Simulation summary

chromium titanium fluoride CrTi2F9 (space group C2)
functional: r2SCAN+U
energy above the hull (EAH): 13 meV per atom
density: 2.98 g/cm^3

Hg2TeO4 (space group C2/c)
functional: r2SCAN+rVV10
energy above the hull (EAH): 9 meV per atom
cohesive energy (E_coh): 2.97 eV per atom
density: 8.50 g/cm^3
energy of formation including the spin-orbit interaction: -0.759 eV per atom

NaClF2 (space group R-3m)
functional: r2SCAN
energy above the hull (EAH): 9 meV per atom
cohesive energy (E_coh): 2.77 eV per atom
density: 2.39 g/cm^3

sodium zinc gallium oxide NaZn2GaO4 (space group I-42m)
functional: r2SCAN
energy above the hull (EAH): 34 meV per atom
cohesive energy (E_coh): 4.09 eV per atom
density: 4.88 g/cm^3

barium lanthanum scandium oxide BaLa2Sc2O7 (space group P42/mnm)
functional: r2SCAN
energy above the hull (EAH): 0.0 meV per atom
cohesive energy (E_coh): 6.84 eV per atom
density: 5.85 g/cm^3

cesium sodium cobalt iodide CsNaCoI4 (space group P21/m)
functional: r2SCAN+U+rVV10
energy above the hull (EAH): 20 meV per atom
density: 4.26 g/cm^3
energy of formation including the spin-orbit interaction: -1.039 eV per atom

C30H18O6 (space group P-1)
functional: r2SCAN+rVV10
energy above the hull (EAH): 328 meV per atom
cohesive energy (E_coh): 5.44 eV per atom
density: 1.51 g/cm^3

potassium nickel palladium bromide KNiPdBr6 (space group C2)
functional: r2SCAN+U+rVV10
energy above the hull (EAH): 74 meV per atom
density: 4.23 g/cm^3

thallium yttrium scandium sulfide Tl3Y2ScS6 (space group C2/m)
functional: r2SCAN+rVV10
energy above the hull (EAH): 8 meV per atom
cohesive energy (E_coh): 4.89 eV per atom
density: 5.74 g/cm^3
energy of formation including the spin-orbit interaction: -1.647 eV per atom

Sc-Ta-Ni-Sn compound ScTaNi2Sn2 (space group R3m)
functional: r2SCAN
energy above the hull (EAH): 0.0 meV per atom
cohesive energy (E_coh): 5.18 eV per atom
density: 8.84 g/cm^3
energy of formation including the spin-orbit interaction: -0.545 eV per atom

dysprosium oxymolybdate (Dy2MoO6) (space group C2/c)
functional: r2SCAN
remark: 4f levels left out
energy above the hull (EAH): 0.0 meV per atom
density: 7.53 g/cm^3

cadmium iodide (CdI2) (space group P3m1)
functional: r2SCAN+rVV10
energy above the hull (EAH): 0.0 meV per atom
cohesive energy (E_coh): 2.12 eV per atom
density: 5.65 g/cm^3
energy of formation including the spin-orbit interaction: -0.696 eV per atom
observed: CdI2 (CdI2 type, P-3m1): density = 5.679 g/cm³ (X-ray density); CdI2 (phase not stated): cohesive energy = 1.82 eV per atom (heats of formation); CdI2 (α (C6), P-3m1): formation enthalpy = -200.7 kJ/mol (298 K)

Ba8Sb5Cl (space group I-4)
functional: r2SCAN+rVV10
energy above the hull (EAH): 17 meV per atom
cohesive energy (E_coh): 3.88 eV per atom
density: 5.16 g/cm^3
energy of formation including the spin-orbit interaction: -1.517 eV per atom

barium tin arsenide Ba5Sn2As6 (space group Pbam)
functional: r2SCAN+rVV10
energy above the hull (EAH): 0.0 meV per atom
cohesive energy (E_coh): 3.92 eV per atom
density: 5.39 g/cm^3
energy of formation including the spin-orbit interaction: -1.120 eV per atom

Ag2Sn3I8 (space group C2/m)
functional: r2SCAN+rVV10
energy above the hull (EAH): 20 meV per atom
cohesive energy (E_coh): 2.61 eV per atom
density: 5.26 g/cm^3
energy of formation including the spin-orbit interaction: -0.406 eV per atom

NiCu2YSr2O7 (space group Ima2)
functional: r2SCAN+U
energy above the hull (EAH): 60 meV per atom
density: 5.61 g/cm^3

NiV2O6·4H2O (space group C2/c)
functional: r2SCAN+U
energy above the hull (EAH): 15 meV per atom
density: 2.67 g/cm^3

C5H6MnN2O6 (space group P21/c)
functional: r2SCAN+U+rVV10
energy above the hull (EAH): 146 meV per atom
density: 2.14 g/cm^3

cesium silver technetium chloride CsAg2TcCl8 (space group P-1)
functional: r2SCAN+rVV10
energy above the hull (EAH): 53 meV per atom
cohesive energy (E_coh): 3.13 eV per atom
density: 3.76 g/cm^3

cesium barium tin selenide Cs4BaSn3Se9 (space group R3)
functional: r2SCAN+rVV10
energy above the hull (EAH): 0.0 meV per atom
cohesive energy (E_coh): 3.52 eV per atom
density: 4.69 g/cm^3
energy of formation including the spin-orbit interaction: -1.160 eV per atom

cerium cobalt bromide Ce7CoBr12 (space group P1)
functional: r2SCAN+rVV10
energy above the hull (EAH): 18 meV per atom
cohesive energy (E_coh): 4.44 eV per atom
density: 4.96 g/cm^3

BaRbAsSe4 (space group P21/m)
functional: r2SCAN+rVV10
energy above the hull (EAH): 0.0 meV per atom
cohesive energy (E_coh): 3.56 eV per atom
density: 4.49 g/cm^3

Er(BH4)3 (space group Fm-3c)
functional: r2SCAN
remark: 4f levels left out
energy above the hull (EAH): 0.0 meV per atom
density: 2.19 g/cm^3

copper gallium aluminum sulfide Cu2GaAlS4 (space group I-4)
functional: r2SCAN
energy above the hull (EAH): 1 meV per atom
cohesive energy (E_coh): 4.09 eV per atom
density: 3.96 g/cm^3

BiCsBrF3 (space group C2/m)
functional: r2SCAN
energy above the hull (EAH): 30 meV per atom
cohesive energy (E_coh): 3.55 eV per atom
density: 5.41 g/cm^3
energy of formation including the spin-orbit interaction: -2.312 eV per atom

rubidium potassium oxide RbK6O2 (space group Ibam)
functional: r2SCAN+rVV10
energy above the hull (EAH): 51 meV per atom
cohesive energy (E_coh): 2.10 eV per atom
density: 1.22 g/cm^3

cesium sodium plutonium oxide Cs4NaPu3O12 (space group I4/m)
functional: r2SCAN+U
energy above the hull (EAH): 8 meV per atom
density: 7.11 g/cm^3

lithium magnesium indium oxide LiMgInO3 (space group Imm2)
functional: r2SCAN
energy above the hull (EAH): 14 meV per atom
cohesive energy (E_coh): 4.65 eV per atom
density: 5.25 g/cm^3

PbAl2Si2O8 (space group C2/c)
functional: r2SCAN
energy above the hull (EAH): 0.0 meV per atom
cohesive energy (E_coh): 6.13 eV per atom
density: 4.12 g/cm^3
energy of formation including the spin-orbit interaction: -2.867 eV per atom
observed: PbAl2Si2O8 (triclinic lead feldspar): density = 4.093 g/cm³

barium rhodium selenide Ba8Rh3Se (space group R-3m)
functional: r2SCAN+rVV10
energy above the hull (EAH): 50 meV per atom
cohesive energy (E_coh): 3.67 eV per atom
density: 4.73 g/cm^3

C6H4O2N2 (space group P-1)
functional: r2SCAN+rVV10
energy above the hull (EAH): 565 meV per atom
cohesive energy (E_coh): 4.99 eV per atom
density: 1.62 g/cm^3

bismuth manganese oxide BiMnO4 (space group Cmcm)
functional: r2SCAN+U
energy above the hull (EAH): 186 meV per atom
density: 6.25 g/cm^3
energy of formation including the spin-orbit interaction: -1.273 eV per atom